With DFT-PBEsol, we obtain for NpF4 (space group I41/amd) (remark: another spin order may be lower) a total magnetic moment of 3.0 μB/formula unit.
Calculations on ScAl2Ge2 (space group P-3m1) with DFT-r2SCAN yield a total magnetic moment of 0.00 μB/formula unit.